First-principles data

[PBE+U] Li2VOF4 [Cmcm, orthorhombic]: unit cell volume (32 atoms) = 382.4 Å³
[HSE] Rb2KFeF5 [Pmm2, orthorhombic]: unit cell volume = 167.2 Å³, number of atoms in the cell = 9